Calculated properties

monoclinic Mn2NiO6 (No. 12) was studied in r2SCAN+U+rVV10, where its energy separation between the spin-up and spin-down valence band maxima equals 0.17 eV and its conduction band edge splitting ΔEc between spin channels equals 0.37 eV. Within r2SCAN+U, monoclinic MnRbF4 (No. 14) is found to have an energy separation between the spin-up and spin-down valence band maxima of 2.31 eV and a conduction band edge splitting ΔEc between spin channels of 1.78 eV. Within r2SCAN+U, manganostibite (Mn7SbO12As) is found to have an energy separation between the spin-up and spin-down valence band maxima of 0.11 eV and a conduction band edge splitting ΔEc between spin channels of 0.04 eV. Ho7FeI12 (R-3) was studied in r2SCAN+rVV10, where its energy separation between the spin-up and spin-down valence band maxima equals 0.12 eV and its conduction band edge splitting ΔEc between spin channels equals 0.05 eV. K3Bi2PuSe6 (C2/m) was studied in r2SCAN+rVV10, where its energy separation between the spin-up and spin-down valence band maxima equals 0.92 eV and its conduction band edge splitting ΔEc between spin channels equals 0.44 eV. Within r2SCAN+U, triclinic Ti2MgO4 (No. 1) is found to have an energy separation between the spin-up and spin-down valence band maxima of 3.42 eV and a conduction band edge splitting ΔEc between spin channels of 0.31 eV. Within r2SCAN+U, triclinic MnBO3 (No. 2) is found to have an energy separation between the spin-up and spin-down valence band maxima of 1.59 eV and a conduction band edge splitting ΔEc between spin channels of 1.69 eV. Within r2SCAN+U+rVV10, monoclinic FeMn5O12 (No. 12) is found to have an energy separation between the spin-up and spin-down valence band maxima of 0.17 eV and a conduction band edge splitting ΔEc between spin channels of 0.20 eV.